{"compound": "Ge3P4", "space_group": "I-43d", "method": "PBEsol", "unit cell volume (Z = 4) [Å³]": 552.3}
{"compound": "monoclinic zinc molybdenum oxide", "method": "rev-vdW-DF2", "cell volume V [Å³]": 132.5, "number of formula units Z": 2}
{"compound": "Ir2RhCo4Ni", "space_group": "P4/mmm", "method": "rVV10", "remark": "doubtful", "volume of the conventional unit cell [Å³]": 100.3, "number of formula units Z": 1, "volume per atom [Å³]": 12.53}
{"compound": "Zr2FeSi2", "space_group": "P4/mbm, tetragonal", "method": "r2SCAN", "unit cell volume (Z = 2) [Å³]": 165.0}
{"compound": "SnW3Se5Te3", "space_group": "P3m1", "method": "r²SCAN+rVV10", "volume of the unit cell (12 atoms) [Å³]": 293.8, "volume per atom [Å³]": 24.48}
{"compound": "Sb3GaS4Te2", "space_group": "Cm, monoclinic", "method": "PET-OMAD-S+D3(BJ) (machine-learned potential)", "remark": "doubtful: this method may have relaxed the cell to another structure than the given one", "unit cell volume (Z = 2) [Å³]": 463.1}
{"compound": "HfZr2Fe9", "space_group": "P3m1, trigonal", "method": "r2SCAN", "cell volume [Å³]": 170.2, "number of formula units Z": 1, "volume per atom [Å³]": 14.18}
{"compound": "PtZnGa", "space_group": "P4/nmm, tetragonal", "method": "r2SCAN", "volume of the conventional unit cell [Å³]": 103.6, "number of formula units Z": 2, "volume per atom [Å³]": 17.27}
{"compound": "hcp Cr", "space_group": "P63/mmc", "method": "PET-OMAD-S (machine-learned potential)", "unit-cell volume (2 atoms) [Å³]": 22.95}
{"compound": "YMn3Ta3Ge6", "space_group": "P6mm, hexagonal", "method": "r2SCAN", "remark": "doubtful", "conventional cell volume [Å³]": 224.5, "number of atoms in the cell": 13}
{"compound": "BaGaSi", "space_group": "P-6m2", "method": "rev-vdW-DF2", "unit-cell volume [Å³]": 80.70, "number of atoms in the cell": 3}
{"compound": "Mg2Cd3Se2Te3", "space_group": "I-4m2", "method": "PET-OMat-S+D3(BJ) (machine-learned potential)", "cell volume V [Å³]": 630.9, "number of formula units Z": 2}
{"compound": "TiMoN2", "space_group": "P-3m1, trigonal", "method": "PET-OMat-S (machine-learned potential)", "unit-cell volume [Å³]": 39.67, "number of formula units Z": 1}
{"compound": "W2MoC3", "space_group": "P-6m2, hexagonal", "method": "PBE", "conventional cell volume [Å³]": 62.96, "number of formula units Z": 1}
{"compound": "OsSb2", "space_group": "Pnnm", "method": "r2SCAN", "unit cell volume (Z = 2) [Å³]": 130.0}
{"compound": "InGaAlAs3", "space_group": "P3m1, trigonal", "method": "GFN1-xTB (tight binding)", "volume of the conventional unit cell [Å³]": 143.0, "number of atoms in the cell": 6}